When a neutral Te self-interstitial in tetragonal Cd$_{3}$Se$_{2}$Te (I$\bar{4}$m2, tetragonal) (30-atom cell, from the pure elements) is calculated with DFT-PBEsol, the energy of formation is 1.6 eV.